Simulation summary

1. LiMgAl4V6O16 (R3m): r²SCAN (remark: the magnetic order is undecided) magnetic moment 5.00 μB per formula unit
2. Al7Ge6Si3Te8 (R3m): optB86b-vdW magnetic moment 0.00 μB/formula unit
3. NpCuSbO (P4/nmm): r2SCAN+SOC (remark: another spin order may be lower) total spin moment 3.18 μB per formula unit
4. Cl2O4 (P2_12_12_1): HSE06+D3 total spin moment 0.00 μB/formula unit